DFT results

Crystal; Space group; System; Functional; Remark; Result
WRu3Ga2; P4/mmm, No. 123; -; r2SCAN; -; "imaginary part of the interband dielectric function at 3 eV 21; imaginary part of the interband dielectric function at 5 eV 14"
caesium tetrathiomolybdate (Cs2MoS4); Pnma, No. 62; -; r²SCAN+rVV10; -; "E_above_hull 0.0 meV per atom; cohesive energy (E_coh) 4.03 eV/atom; volumetric mass density 3.55 g/cm³"
ZnNiMnO4; P4_122, No. 91; -; r²SCAN+U and HSE06; signs depend on the cell's orientation; piezoelectric stress coefficient e14 -0.01 C m⁻²
ScCuOS; R-3m, No. 166; (11-20) facet, thickness t = 5.4 Å; r²SCAN+rVV10; -; E_vac − E_CBM 3.3 eV
Ni7Sn2SiP2; I4/mmm, No. 139; -; r2SCAN; -; N(E_F) 0.30 per eV per atom
HfPdCuIn; Imm2, No. 44; -; vdW-DF2; -; average DOS within approximately ±0.4 eV of the Fermi level 0.460 states/eV per atom
GdAu2In; Fm-3m; -; r2SCAN; metallic, and in good metals electrons carry most of the heat; "Pugh's ductility index (B/G) 4.36; speed of longitudinal sound waves 3.13 km/s; v_t 1.31 km/s; Debye sound velocity v_D 1.49 km/s; Debye characteristic temperature 159 K; κ_L,min 0.42 W m-1 K-1"
LiHgPO4; P-42_1m, No. 113; -; r2SCAN; signs depend on the cell's orientation; "linear EO (Pockels) coefficient r41 2.57 pm/V; linear EO (Pockels) coefficient r63 1.05 pm/V"
norbergite-type Fe3BO6; -; for T = 300 K; r²SCAN+U; -; "50% thermal conductivity accumulation frequency 87 cm^-1; 90% thermal conductivity accumulation frequency 190 cm^-1"
Mn3Nb2Ru3; Cmmm, No. 65; -; PET-OMat-S (machine-learned potential); -; cell volume per atom 15 Å³ per atom
Ni0.6Hf0.31Ta0.09 glass; -; -; r2SCAN; "a learned potential made the glass; some cells are partly ordered"; specific mass 12.3 g/cm³
In4AsP3; P-43m, No. 215; point defect N_P, at the chemical potential limit most favorable to the defect; r²SCAN+rVV10 with HSE06 band edges; -; formation energy with the Fermi level at midgap 1.53 eV
Mg3VO4; Cmmm; (241) surface, ending in Mg3VO4 over Mg3VO4; r²SCAN+U; -; E_surf 2.4 J/m2
Ag2CdSiTe4; I-42m, No. 121; for T = 300 K; r²SCAN+rVV10; -; "lattice contribution to the thermal conductivity 0.76 W m-1 K-1; phonon thermal conductivity of the isotopically pure crystal 0.77 W m-1 K-1; phonon thermal conductivity κ_ph in grains of size 100 nm 0.58 W m-1 K-1; phonon thermal diffusivity D_ph 0.60 mm²/s; volumetric heat capacity at constant volume 1.28 MJ/(m³ K); anharmonic phonon linewidth as a percentage of phonon frequency (weighted by heat capacity) 5.4"
scandium digermanate (Sc2Ge2O7); P4_32_12, No. 96; (101) facet; r²SCAN+rVV10; -; E_surf 1.4 J/m2
Ti5Sb; Cmmm, No. 65; -; r2SCAN; -; "shear modulus μ 50.7 GPa; elastic modulus 132 GPa; Poisson's ratio ν 0.30; volumetric mass density 5.61 g/cm³; bulk modulus 110 GPa; elastic anisotropy index Aᵁ 2.7"
ZrCuAl; Imma; -; PET-OMAD-S (machine-learned potential); -; cell volume per atom 16 Å³ per atom
Tl2U3TaO12; P-1; -; r²SCAN+U; -; "first-neighbor distance r(Ta–O) 1.98 Å; first-neighbor distance r(U–O) 2.02 Å; first-neighbor distance r(Tl–O) 2.77 Å"
RuCu4Al3; P3m1; -; PBEsol; -; "C33 269.0 GPa; C44 48.83 GPa; polycrystalline Poisson's ratio ν (Hill average) 0.337; aggregate compressional wave velocity V_P 5.534 km/s; polycrystalline transverse sound velocity 2.743 km/s; Debye characteristic temperature from elastic data 388.7 K"
Ag2MoI4O14; C2/c, No. 15; -; rVV10; -; computed energy gap 1.6 eV
LuNiH4; Cmcm, No. 63; -; r2SCAN; -; "absorption cross section per unit volume of a small sphere in water from 400 to 700 nm 21 μm²/μm³; absorption cross section per unit volume of a small sphere in water from 700 to 1350 nm 14 μm²/μm³"
InGaP2(001) covered by Yb; -; -; r²SCAN with HSE06 band edges; "this method failed a lab check: a barrier's change between two contacts on one III–V crystal; this method failed a lab check: a barrier's change between two nitrides or other such compounds on Si or Ge"; "Schottky barrier to the conduction band 0.29 eV; Schottky barrier to the valence band 1.44 eV"
Mn3In2I8; C2/m, No. 12; -; r²SCAN+U+rVV10; -; "E_above_hull 68 meV per atom; volumetric mass density 4.74 g/cm³; ΔE_f with SOC -0.662 eV/atom"
Cu3Ag2In; C2, No. 5; -; SevenNet-0 (machine-learned potential); doubtful: it relaxed to a cell whose proportions differ from the given one's by over 8%; "modulus of rigidity (Hill average) 17.75 GPa; E_VRH 50.29 GPa; polycrystalline Poisson's ratio ν (Hill average) 0.416; aggregate compressional wave velocity V_P 3.664 km/s; polycrystalline transverse sound velocity 1.388 km/s; Debye characteristic temperature from elastic data 187.4 K"
YPdSn; P-62m, No. 189; -; r2SCAN; without LO-TO splitting; highest optical phonon frequency at Γ 184 cm^-1
TlSr2CaCu2O7; P4/mmm; -; r2SCAN; -; "shear modulus μ 66 GPa; elastic modulus 169 GPa"
CoPd5Cu4; P4/mmm; -; r²SCAN+SOC; -; local orbital moment on Co for spin quantisation along the a axis 0.090 μB
RbSnSbSe3; P2_1/m, No. 11; -; r²SCAN+rVV10; -; cell volume per atom 32 Å³ per atom
Sc2Au3Ag; P4mm, No. 99; -; PET-OMat-S (machine-learned potential); without LO-TO splitting; highest optical phonon frequency at Γ 227 cm^-1
Ag3VSeS3; R3m, No. 160; -; r²SCAN+rVV10; -; "hole effective mass in the ab plane 0.81 m_e; hole mass parallel to the c-axis 0.88 m_e"
AgCuZrSe3; Cmcm; -; r2SCAN; -; "hole effective mass along a 0.21 m_e; hole mass parallel to the c-axis 0.83 m_e; hole effective mass along b 24 m_e"
Mg3TeO6; R-3; electrons; HSE06+SOC; -; "Seebeck coefficient α for a doping density of 1e+18/cm³ at 600 K -476 μV/K; Seebeck coefficient α for a doping density of 1e+19/cm³ at 600 K -281 μV/K; Seebeck coefficient α for a doping density of 1e+20/cm³ at 600 K -112 μV/K"